| formula | space group | functional | result |
|---|---|---|---|
| Zn2CuAs | Fm-3m | HISS+SOC | unit-cell volume 252.3 Å³; number of formula units Z 4 |
| CdHfF6 | P3 | DFT (PBEsol) | unit-cell volume 398.6 Å³; number of formula units Z 3; volume per atom 16.61 Å³ |
| Ag3Zn2 | C2/m | DFT (r2SCAN) | unit-cell volume (10 atoms) 159.3 Å³ |
| BaO6SrZr2 | Pmm2 | PET-MAD-S 1.6+D3(BJ) (machine-learned potential) | unit-cell volume 144.2 Å³; number of formula units Z 1 |